DFT results

At the PBEsol level, gray antimony (Sb) shows a unit cell volume (hexagonal axes, 6 atoms) of 177.3 Å³. According to PBE+U, Ca3MnRhO6 (space group #15) has a unit cell volume of 542.5 Å³ and a number of formula units Z of 4.